Simulation summary

r2SCAN+rVV10 run on Mg2Al2S5 (P-3m1) finished: Mg-site V_zz = -0.043 ×10²¹ V/m², electric field gradient asymmetry η at the magnesium nucleus = 0.00, modulus of the magnesium nuclear quadrupole coupling e²Qq/h = 0.207 MHz, highest-frequency Mg NQR line = 0.062 MHz, Al-site V_zz = -2.58 ×10²¹ V/m², electric field gradient asymmetry η at the aluminum nucleus = 0.00
DFT-HSE06 run on Cs3AcNb2O8 (P-3m1) finished: calculated min. direct gap = 6.04 eV, calculated E_g (with SOC) = 5.99 eV, calculated minimum direct band gap with spin-orbit coupling = 6.00 eV
DFT-r2SCAN run on Cr5Ge (Immm) finished: V/N = 13.1 Å^3/atom
r2SCAN+rVV10 run on Ca5Se4S (Immm), (001) surface, ending in half a plane of CaSe over CaSe, CaSe and CaS and, on the other side, ending in half a plane of CaSe over CaSe and CaS finished: γ_avg = 0.84 J m-2, mean direction-averaged surface stress (tensile positive) = 0.6 N/m
r2SCAN+rVV10 run on Hf–Zr–Y–O glass (17.3 at.% Hf, 10 at.% Zr, 7.3 at.% Y and 65.5 at.% O) (remark: a learned potential made the glass; this method failed its lab check; its conductivities tend to be low) finished: AF thermal conductivity at 300 K = 0.874 W m-1 K-1, thermal diffusivity α at 300 K = 0.352 mm²/s
r2SCAN+rVV10 run on Rb4RhSbCl12 (P4/mmm) finished: formation energy per atom = -1.63 eV per atom
DFT-r2SCAN run on AgScSnSeS2 (Cmcm) finished: m_e*[010] = 0.38 m0, electron mass parallel to the a-axis = 0.52 m0, effective mass of electrons along the crystallographic c axis = 0.87 m0
DFT-r2SCAN run on Y3Ir2Cu2Si4 (Immm), Ir-193 Moessbauer spectrometry finished: Ir Mössbauer isomer shift with respect to iridium metal = 0.04 mm/s
DFT-r2SCAN run on Ca6NiN5 (P6_3/mcm) finished: shear elastic modulus = 36.1 GPa, Young's modulus (Y) = 94.8 GPa, Poisson ratio = 0.31, mass density = 3.05 g/cm^3, bulk modulus = 84.6 GPa, universal anisotropy factor A_U = 0.47
DFT-HSE06 run on Sr2CaSSe2 (C2/c) (remark: doubtful: it includes the strain energy of another functional's geometry) finished: ΔH_mix relative to Sr3SSe2 (Immm) and Ca3SSe2 (Immm) = 12.97 meV atom⁻¹
DFT-r2SCAN run on CaLa2VO6 (R-3) (remark: without LO-TO splitting) finished: highest phonon wavenumber at q = 0 (without LO–TO splitting) = 692 cm⁻¹
r2SCAN+rVV10 run on Ba2Zn2Sb2O (P6_3/mmc), absolute temperature 600 K finished: κ_L = 1.7 W m-1 K-1, lattice thermal conductivity κ_pure of isotopically pure material = 1.7 W m-1 K-1, lattice thermal conductivity including grain-boundary scattering (100 nm grains) = 1.4 W m-1 K-1, phonon thermal diffusivity D_ph = 1.1 mm²/s, ρc_v = 1.57 MJ/(m³ K), heat-capacity-weighted anharmonic phonon linewidth as a percentage of frequency = 4.1
DFT-r2SCAN run on Si–B–O glass (24.6 at.% Si, 10.5 at.% B and 64.9 at.% O) (remark: a learned potential made the glass) finished: static dielectric constant = 3.658
r2SCAN with HSE06 band edges run on antiperovskite Ca3SnO (Pm-3m), La on Ca's site, in the growth that favours it most finished: formation energy at the VBM for charge state +1 = 0.03 eV, formation energy at the VBM for charge state 0 = 0.40 eV
DFT-PBEsol run on Ti5Ir (C2/m) finished: lowest zone-centre optic mode frequency (negative when imaginary) = 80.52 cm⁻¹
r2SCAN+rVV10 run on Cd4TeSe3 (P-43m) finished: phonon contribution to the Helmholtz free energy (T = 50 K) = 20 meV atom⁻¹, phonon contribution to the Helmholtz free energy (T = 100 K) = 12 meV atom⁻¹, phonon contribution to the Helmholtz free energy (T = 200 K) = -17 meV atom⁻¹, phonon contribution to the Helmholtz free energy (T = 298 K) = -57 meV atom⁻¹, phonon contribution to the Helmholtz free energy (T = 600 K) = -226 meV atom⁻¹, phonon contribution to the Helmholtz free energy (T = 1000 K) = -509 meV atom⁻¹
DFT-r2SCAN run on RuIr3Si2 (Pmc21) finished: Drude plasma energy ħΩ_p = 2.93 eV, Fermi velocity v_F (rms) = 3.27 ×10⁵ m/s, resistivity–mean free path product (ρλ) = 20.3 ×10⁻¹⁶ Ω m², minimum plasma frequency = 2.72 eV, plasma frequency along the direction where it is highest = 3.25 eV, resistivity–mean free path product along the best axis = 16.7 ×10⁻¹⁶ Ω m²
DFT-r2SCAN run on NiZnGe (I4/mmm) finished: V/N = 14.7 Å^3/atom
DFT-r2SCAN run on Rh2Al5 (P63/mmc), (10-11) surface, ending in half a plane of Al over Al and 2 Rh finished: Al surface-atom displacement along the outward normal, referenced to the slab center = -0.07 Å
DFT-r2SCAN run on Pd3Te2 (R32) finished: Drude plasma energy = 3.7 eV, rms electron speed at E_F = 0.59 ×10⁶ m/s, spin-summed Fermi-level DOS = 0.33 per eV per atom, Eliashberg coupling constant λ = 0.20, transport electron-phonon coupling constant = 0.22, phonon energy at which the cumulative transport electron-phonon coupling reaches half its total = 14 meV
r2SCAN+rVV10 run on TiSi-terminated Mn5Si3-type Ti5Si3(0001)–TiN(001) interface finished: separation work = 2.07 J m-2, W_ad (capped at 2γ_metal) = 2.07 J m-2, contact angle = 81 degrees, interfacial separation = 1.80 Å
DFT-HSE06 run on γ-InSe (R3m), Cl on Se's site, site 3a at 0 0 0.28 finished: (+/0) defect level above the top of the valence band = 1.13 eV, donor ionization energy (+/0) = 0.02 eV
DFT-r2SCAN run on LaAgTiO4 (P4/nmm) finished: dimensionless Fröhlich coupling strength for electrons = 2.29, polaron binding energy E_pol (electron) = 130 meV, electron effective mass including polaronic renormalisation = 1.2 m0
BEEF-vdW run on B4P3Sb (P3m1), +0.5% uniaxial deformation along [1-100] finished: V/N = 13.4 Å^3/atom
r2SCAN + SOC run on VFeRh4Zn2 (P4/mmm) finished: spin magnetization = 0.55 T
DFT-r2SCAN run on Sc4RhPt3 (P4/mmm) finished: shear elastic modulus = 40.2 GPa, Young's modulus (Y) = 111 GPa, Poisson ratio = 0.38, mass density = 10.3 g/cm^3, bulk modulus = 151 GPa, universal anisotropy factor A_U = 0.92
DFT-r2SCAN run on Fr2MgF4 (I4/mmm) finished: energy above hull (E_hull) = 4 meV atom⁻¹, mass density = 6.63 g/cm^3, formation energy with SOC = -3.274 eV per atom
DFT-r2SCAN run on LuNiGa4 (Cmcm), (010) surface, ending in half a plane of Ga over Ga finished: Ga surface-atom displacement along the outward normal, referenced to the slab center = -0.16 Å
PET-OMat-S (machine-learned potential) run on Ta3CuZn2 (P4/mmm) (remark: without LO-TO splitting) finished: highest phonon wavenumber at q = 0 (without LO–TO splitting) = 219 cm⁻¹
r2SCAN+U run on RbNpVBr6 (P-31c) finished: saturation magnetisation μ_0M_s = 0.24 T
DFT-r2SCAN run on SrNbSi2O7 (C2) finished: saturation magnetisation μ_0M_s = 0.084 T
DFT-r2SCAN run on FeNiIr (Imm2) finished: net magnetic moment μ = 0.00 Bohr magnetons per atom